HSE gives cubic Cu3Co3Te2O12 (I213) a calculated least direct gap of 2.86 eV and a calculated band gap with spin-orbit coupling of 2.59 eV. r²SCAN gives triclinic manganese mononitride (MnN) (P-1) a calculated least direct gap of 0.78 eV.